- Rb2HfO2F2 in I4/mmm: r2SCAN meta-GGA conventional cell volume 243.0 Å³, number of atoms in the cell 14
- intermetallic IrAgCu2 in P3m1: DFT (PBEsol) unit cell volume (Z = 1) 54.09 Å³
- ordered Sc0.5In0.25Al0.25N in P4/mmm: MACE-MPA-0+D3(BJ) (machine-learned potential) unit cell volume 88.01 Å³, number of atoms in the cell 8, volume per atom 11.00 Å³
- NiAg in P-6m2: PET-OMat-S (machine-learned potential) cell volume 28.51 Å³, number of formula units Z 1
- intermetallic CaNiAg4 in P-6m2: optPBE-vdW volume of the unit cell (Z = 1) 120.0 Å³
- TaVO4 in I41md: r2SCAN meta-GGA cell volume V 265.0 Å³, number of formula units Z 4
- Sr7Mo4O19 in C2/m: HSE06 hybrid DFT volume of the unit cell 789.0 Å³, number of formula units Z 2
- GeH3Cl in Cmc2_1: rVV10 unit cell volume (Z = 4) 297.8 Å³, volume per atom 14.89 Å³
- cesium nickel boride CsNi2B2 in Cmcm: r2SCAN meta-GGA volume of the unit cell 367.8 Å³, number of atoms in the cell 20
- tantalum niobium vanadium oxide Ta2NbVO10 in Pm: LDA+U cell volume V (Z = 1) 160.4 Å³
- intermetallic WPt in Pmma: r2SCAN meta-GGA volume of the unit cell 61.23 Å³, number of atoms in the cell 4
- intermetallic Mg4PdZn2 in R-3m: PET-OMat-S (machine-learned potential) volume of the unit cell (hexagonal axes, Z = 3) 398.9 Å³
- trigonal Te in P3_221: DFT-LDA conventional cell volume (3 atoms) 92.78 Å³
- LiCuBi2O2S2 in P-4m2: r2SCAN+D3(BJ) conventional cell volume (Z = 1) 126.5 Å³
- intermetallic Sc2Zn in Pnma: PET-OMAD-S (machine-learned potential) conventional cell volume (12 atoms) 238.7 Å³, volume per atom 19.89 Å³
- barium strontium nickel silicide BaSr3Ni4Si4 in I4mm: HSEsol unit cell volume 567.8 Å³, number of formula units Z 2